Calculated properties

At the r2SCAN level, tetragonal MoNi$_{2}$Zn (P4/mmm) shows a stiffness coefficient c$_{11}$ of 371 GPa, a stiffness coefficient c$_{12}$ of 105 GPa, a stiffness coefficient c$_{13}$ of 164 GPa, a stiffness coefficient c$_{33}$ of 271 GPa, a stiffness coefficient c$_{44}$ of 141 GPa and a stiffness coefficient c$_{66}$ of 59.8 GPa.

At the r2SCAN+rVV10 level, triclinic La$_{3}$SnO (P$\bar{1}$) shows a stiffness coefficient c$_{24}$ of 11.8 GPa, a stiffness coefficient c$_{25}$ of -2.5 GPa, a stiffness coefficient c$_{26}$ of -0.2 GPa, a stiffness coefficient c$_{34}$ of 4.2 GPa, a stiffness coefficient c$_{35}$ of 2.6 GPa and a stiffness coefficient c$_{36}$ of -2.1 GPa.

At the r2SCAN level, monoclinic Ca$_{2}$Mg$_{3}$Ni$_{2}$ (C2/m) shows a stiffness coefficient c$_{46}$ of 1.6 GPa.

At the r2SCAN level, orthorhombic Ti$_{3}$CSb (Cmcm) shows a stiffness coefficient c$_{11}$ of 229 GPa, a stiffness coefficient c$_{12}$ of 118 GPa, a stiffness coefficient c$_{13}$ of 101 GPa, a stiffness coefficient c$_{22}$ of 150 GPa, a stiffness coefficient c$_{23}$ of 111 GPa and a stiffness coefficient c$_{33}$ of 305 GPa.

According to r2SCAN, Sr2PN3 (Cmcm) has a stiffness coefficient c$_{11}$ of 188 GPa, a stiffness coefficient c$_{12}$ of 80.9 GPa, a stiffness coefficient c$_{13}$ of 49.6 GPa, a stiffness coefficient c$_{22}$ of 166 GPa, a stiffness coefficient c$_{23}$ of 53.4 GPa and a stiffness coefficient c$_{33}$ of 279 GPa.

At the r2SCAN level, orthorhombic Mn$_{5}$Ge (Cmmm) shows a stiffness coefficient c$_{11}$ of 128 GPa, a stiffness coefficient c$_{12}$ of 60.2 GPa, a stiffness coefficient c$_{13}$ of 30.1 GPa, a stiffness coefficient c$_{22}$ of 98.7 GPa, a stiffness coefficient c$_{23}$ of 65.7 GPa and a stiffness coefficient c$_{33}$ of 116 GPa.

At the r2SCAN level, cubic YPd$_{4}$Sn$_{12}$ (Im$\bar{3}$) shows a stiffness coefficient c$_{11}$ of 112 GPa, a stiffness coefficient c$_{12}$ of 63.5 GPa and a stiffness coefficient c$_{44}$ of 9.0 GPa.

According to r2SCAN, orthorhombic GdPt (Pnma) has a stiffness coefficient c$_{44}$ of 44.7 GPa, a stiffness coefficient c$_{55}$ of 29.9 GPa and a stiffness coefficient c$_{66}$ of 41.7 GPa.

According to r2SCAN, monoclinic Sc$_{6}$CP$_{2}$S$_{3}$ (C2/m) has a stiffness coefficient c$_{11}$ of 202 GPa, a stiffness coefficient c$_{12}$ of 42.5 GPa, a stiffness coefficient c$_{13}$ of 50.7 GPa, a stiffness coefficient c$_{22}$ of 216 GPa, a stiffness coefficient c$_{23}$ of 73.9 GPa and a stiffness coefficient c$_{33}$ of 201 GPa.

According to r2SCAN+rVV10, monoclinic NbOIBr$_{2}$ (C2) has a stiffness coefficient c$_{44}$ of 10.3 GPa, a stiffness coefficient c$_{55}$ of 9.1 GPa, a stiffness coefficient c$_{66}$ of 9.0 GPa, a stiffness coefficient c$_{15}$ of -0.4 GPa, a stiffness coefficient c$_{25}$ of 1.3 GPa and a stiffness coefficient c$_{35}$ of 1.1 GPa.

According to r2SCAN+rVV10 and r2SCAN, cubic ordered Hg$_{0.75}$Zn$_{0.25}$S (P$\bar{4}$3m) has a stiffness coefficient c$_{11}$ of 79.4 GPa, a stiffness coefficient c$_{12}$ of 60.4 GPa and a stiffness coefficient c$_{44}$ of 24.2 GPa.

At the r2SCAN level, mückeite (BiCuNiS$_{3}$) shows a stiffness coefficient c$_{44}$ of 18.9 GPa, a stiffness coefficient c$_{55}$ of 36.2 GPa and a stiffness coefficient c$_{66}$ of 35.0 GPa.

At the r2SCAN level, DyCu2In (Fm-3m) shows a stiffness coefficient c$_{11}$ of 144 GPa, a stiffness coefficient c$_{12}$ of 73.3 GPa and a stiffness coefficient c$_{44}$ of 52.7 GPa.

According to r2SCAN+U and HSE06, rhombohedral ZnNi$_{2}$IrO$_{6}$ (R3) has a stiffness coefficient c$_{11}$ of 278 GPa, a stiffness coefficient c$_{12}$ of 140 GPa, a stiffness coefficient c$_{13}$ of 115 GPa, a stiffness coefficient c$_{33}$ of 246 GPa, a stiffness coefficient c$_{44}$ of 57.7 GPa and a stiffness coefficient c$_{14}$ of 18.5 GPa.

At the r2SCAN level, hexagonal MgS (P6$_{3}$mc) shows a stiffness coefficient c$_{11}$ of 90.7 GPa, a stiffness coefficient c$_{12}$ of 50.4 GPa, a stiffness coefficient c$_{13}$ of 39.9 GPa, a stiffness coefficient c$_{33}$ of 98.3 GPa and a stiffness coefficient c$_{44}$ of 18.8 GPa.

At the r2SCAN level, monoclinic Ag$_{2}$Au$_{4}$In$_{3}$ (C2/m) shows a stiffness coefficient c$_{11}$ of 160 GPa, a stiffness coefficient c$_{12}$ of 84.7 GPa, a stiffness coefficient c$_{13}$ of 80.4 GPa, a stiffness coefficient c$_{22}$ of 84.2 GPa, a stiffness coefficient c$_{23}$ of 86.3 GPa and a stiffness coefficient c$_{33}$ of 115 GPa.

At the r2SCAN+rVV10 level, triclinic C$_{18}$H$_{22}$N$_{4}$O$_{4}$ (P$\bar{1}$) shows a stiffness coefficient c$_{24}$ of 23.2 GPa, a stiffness coefficient c$_{25}$ of -19.0 GPa, a stiffness coefficient c$_{26}$ of -36.1 GPa, a stiffness coefficient c$_{34}$ of 3.1 GPa, a stiffness coefficient c$_{35}$ of 1.9 GPa and a stiffness coefficient c$_{36}$ of -3.5 GPa.

At the r2SCAN level, orthorhombic MgIr$_{2}$Sn$_{2}$ (Pmmn) shows a stiffness coefficient c$_{11}$ of 222 GPa, a stiffness coefficient c$_{12}$ of 104 GPa, a stiffness coefficient c$_{13}$ of 131 GPa, a stiffness coefficient c$_{22}$ of 211 GPa, a stiffness coefficient c$_{23}$ of 88.4 GPa and a stiffness coefficient c$_{33}$ of 189 GPa.

According to r2SCAN, KAl(NH2)4 (C2221) has a stiffness coefficient c$_{44}$ of 7.0 GPa, a stiffness coefficient c$_{55}$ of 10.1 GPa and a stiffness coefficient c$_{66}$ of 10.0 GPa.

At the r2SCAN level, monoclinic MgAg$_{2}$Au$_{8}$ (C2/m) shows a stiffness coefficient c$_{46}$ of 0.8 GPa.

At the r2SCAN level, triclinic Li$_{6}$Zr$_{6}$HCl$_{18}$ (P1) shows a stiffness coefficient c$_{11}$ of 60.6 GPa, a stiffness coefficient c$_{12}$ of 13.9 GPa, a stiffness coefficient c$_{13}$ of 13.4 GPa, a stiffness coefficient c$_{22}$ of 38.4 GPa, a stiffness coefficient c$_{23}$ of 14.2 GPa and a stiffness coefficient c$_{33}$ of 38.3 GPa.

At the r2SCAN+U level, triclinic Na$_{4}$CrO$_{4}$ (P$\bar{1}$) shows a stiffness coefficient c$_{24}$ of 9.5 GPa, a stiffness coefficient c$_{25}$ of -0.5 GPa, a stiffness coefficient c$_{26}$ of 2.8 GPa, a stiffness coefficient c$_{34}$ of 6.5 GPa, a stiffness coefficient c$_{35}$ of -7.3 GPa and a stiffness coefficient c$_{36}$ of 1.2 GPa.

According to r2SCAN, triclinic Ba$_{2}$Ir$_{2}$As$_{2}$N (P$\bar{1}$) has a stiffness coefficient c$_{44}$ of 30.8 GPa, a stiffness coefficient c$_{55}$ of 46.8 GPa, a stiffness coefficient c$_{66}$ of 33.1 GPa, a stiffness coefficient c$_{14}$ of -13.7 GPa, a stiffness coefficient c$_{15}$ of 1.9 GPa and a stiffness coefficient c$_{16}$ of -9.1 GPa.

According to r2SCAN, rhombohedral Bi$_{6}$IrO$_{12}$ (R$\bar{3}$) has a stiffness coefficient c$_{15}$ of -6.0 GPa.